r²SCAN+rVV10 with HSE06 band edges run on Ba3Sn2P4 in P21/c, Se on P's site, site 4e at 0.07 0.68 0.2, in the growth that favours it most (remark: further charges may be stable) finished: formation energy with Fermi level at valence band top (charge +1) = -0.21 eV, formation energy with Fermi level at valence band top (charge -1) = 2.35 eV
r²SCAN with HSE06 band edges run on ordered Na0.5Li0.5BNH5 in P-1, N monovacancy, Wyckoff position 2i (0.11, 0.76, 0.14), chemical potentials set by the decomposition products finished: formation energy with Fermi level at valence band top (charge +1) = -1.75 eV, formation energy with Fermi level at valence band top (charge 0) = 2.13 eV, formation energy with Fermi level at valence band top (charge -1) = 5.24 eV
r²SCAN+rVV10 with HSE06 band edges run on ordered Hg0.5Zn0.5Te in P-4m2, N atom occupying a Te lattice site, at the defect's most favorable μ limit finished: formation energy with Fermi level at valence band top (charge 0) = 3.68 eV, formation energy with Fermi level at valence band top (charge -1) = 3.70 eV
r²SCAN with HSE06 band edges run on ordered Cd0.5Zn0.5GeP2 in I-4, Sb atom occupying a Ge lattice site, 2d (0, 0.5, 0.75), growth limit minimizing the defect's ΔHf finished: formation energy with Fermi level at valence band top (charge +1) = 0.28 eV, formation energy with Fermi level at valence band top (charge 0) = 1.64 eV, formation energy with Fermi level at valence band top (charge -1) = 3.33 eV
r²SCAN+rVV10 with HSE06 band edges run on AgBiP2Se6 in R-3, P vacancy, site 6c at 0 0 0.22, in the growth that favours it most (remark: further charges may be stable) finished: formation energy with Fermi level at valence band top (charge +1) = 0.59 eV, formation energy with Fermi level at valence band top (charge 0) = 1.54 eV, formation energy with Fermi level at valence band top (charge -1) = 2.44 eV, formation energy with Fermi level at valence band top (charge -2) = 4.01 eV, formation energy with Fermi level at valence band top (charge -3) = 5.17 eV
r²SCAN+rVV10 with HSE06 band edges run on MgHg2S3 in Cmc21, Fe atom occupying a Mg lattice site, at the defect's most favorable μ limit (remark: further charges may be stable) finished: formation energy with Fermi level at valence band top (charge +3) = -0.23 eV, formation energy with Fermi level at valence band top (charge +2) = -0.33 eV, formation energy with Fermi level at valence band top (charge +1) = -1.02 eV, formation energy with Fermi level at valence band top (charge 0) = 0.24 eV, formation energy with Fermi level at valence band top (charge -1) = 2.49 eV
r²SCAN with HSE06 band edges run on Cu2MgSnSe4 in I-4, antisite Sn on the Mg sublattice, at the defect's most favorable μ limit (remark: further charges may be stable) finished: formation energy with Fermi level at valence band top (charge +2) = -0.34 eV, formation energy with Fermi level at valence band top (charge +1) = 0.25 eV, formation energy with Fermi level at valence band top (charge 0) = 1.11 eV
r²SCAN with HSE06 band edges run on CuGaOS in P21/c, Ga on Cu's site, in the growth that favours it most (remark: further charges may be stable) finished: formation energy with Fermi level at valence band top (charge +2) = 1.23 eV, formation energy with Fermi level at valence band top (charge +1) = 2.07 eV, formation energy with Fermi level at valence band top (charge 0) = 2.22 eV
r²SCAN with HSE06 band edges run on Sr4RhTaO8 in Cmmm, Ti on Ta's site, in the growth that favours it most (remark: further charges may be stable) finished: formation energy with Fermi level at valence band top (charge -1) = 0.72 eV, formation energy with Fermi level at valence band top (charge -2) = 4.74 eV
r²SCAN with HSE06 band edges run on La2Ti2SiO9 in C2/m, Nd atom occupying a La lattice site, Wyckoff 4i, x = 0.11, y = 0, z = 0.69, growth conditions giving the defect its lowest formation energy finished: formation energy with Fermi level at valence band top (charge 0) = 0.05 eV
r²SCAN with HSE06 band edges run on zircon LuVO4, vanadium self-interstitial, at the defect's most favorable μ limit finished: formation energy with Fermi level at valence band top (charge +5) = -8.78 eV, formation energy with Fermi level at valence band top (charge +4) = -8.08 eV, formation energy with Fermi level at valence band top (charge +3) = -6.93 eV, formation energy with Fermi level at valence band top (charge +2) = -4.82 eV, formation energy with Fermi level at valence band top (charge +1) = -1.49 eV
r²SCAN with HSE06 band edges run on ordered PbZr0.25Ti0.75O3 in I4mm, antisite Ti on the Zr sublattice, at the defect's most favorable μ limit (remark: further charges may be stable; Its formation energy is below zero at every Fermi level, so either the crystal takes up this defect in bulk, or a competing phase that would limit it isn't listed) finished: formation energy with Fermi level at valence band top (charge -2) = 6.77 eV
r²SCAN with HSE06 band edges run on ordered Hf0.875Zr0.125O2 in P1, Zr self-interstitial, at the defect's most favorable μ limit (remark: further charges may be stable) finished: formation energy with Fermi level at valence band top (charge +3) = -5.60 eV, formation energy with Fermi level at valence band top (charge +2) = -1.84 eV, formation energy with Fermi level at valence band top (charge +1) = 1.86 eV, formation energy with Fermi level at valence band top (charge 0) = 5.98 eV
r²SCAN+rVV10 with HSE06 band edges run on chalcopyrite MgSnAs2 in I-42d, Sn self-interstitial, at the defect's most favorable μ limit (remark: further charges may be stable) finished: formation energy with Fermi level at valence band top (charge +2) = 1.17 eV, formation energy with Fermi level at valence band top (charge +1) = 2.02 eV, formation energy with Fermi level at valence band top (charge 0) = 3.08 eV
r²SCAN with HSE06 band edges run on ordered Mg0.75Zn0.25O in Cmmm, Cl atom occupying an O lattice site, lattice site 4h, frac. coords 0.25 0 0.5, in the growth limit where the defect forms most readily finished: formation energy with Fermi level at valence band top (charge +1) = -0.24 eV, formation energy with Fermi level at valence band top (charge 0) = 5.02 eV
r²SCAN with HSE06 band edges run on Y2(CO3)3 in I213, interstitial Y, in the growth that favours it most (remark: further charges may be stable) finished: formation energy with Fermi level at valence band top (charge -3) = 26.07 eV